With DFT-r2SCAN, we obtain for SrRh₃B₂ in P6/mmm a net magnetic moment of 0.00 μB/formula unit.
With DFT-r2SCAN, we obtain for Ba₂PtNpO₆ in C2/m a magnetic moment of 0.00 μB/formula unit.
With r2SCAN+rVV10, we obtain for LuHO in Pnma a total magnetic moment per formula unit of 0.00 Bohr magnetons.
Calculations on RhMn₃Te₈ in R3̄m with DFT-PBEsol yield a total spin moment per formula unit of 8.85 μB.
Calculations on Cs₃Co₂O₅Br in P3m1 with r2SCAN+U yield a magnetic moment of 0.00 μB/formula unit.
With DFT-r2SCAN, we obtain for Ir3Sn2Sb in P-62m a total magnetic moment per formula unit of 0.00 μB.
With DFT-PBE, we obtain for AlTaO₄ in I4₁/amd a magnetic moment per formula unit of 0.00 μB.
With TASK, we obtain for LiCe₂RuO₆ in C2/m (remark: another spin order may be lower) a total spin moment of 1.0 μB/formula unit.
Calculations on V₂TeO₆ in P4₂/mnm with DFT-HSE06 yield a total magnetic moment of 0.00 μB/formula unit.
Calculations on Fe₃Al in Fm3̄m with DFT-PBEsol yield a net moment of 5.76 μB/formula unit.
With DFT-HSE06, we obtain for LiCrGe₂O₆ pyroxene a total magnetization of 3.0 μB per formula unit.
With DFT-r2SCAN, we obtain for Hf6RuBi2 in P-62m a total magnetic moment per formula unit of 0.00 Bohr magnetons.